DFT results

According to PET-OMAD-S (machine-learned potential), KO (space group P63/mmc, hexagonal) has a lowest zone-center optical phonon frequency (negative if imaginary) of 80.06 cm^-1.